Formula, Space group, Method, Result
SrPtP, P-6m2, r²SCAN, unit cell volume 65.94 Å³; number of atoms in the cell 3
IrPt2Pd2Ni3Si4, Pm, GGA-PBE, volume of the conventional unit cell (Z = 1) 160.7 Å³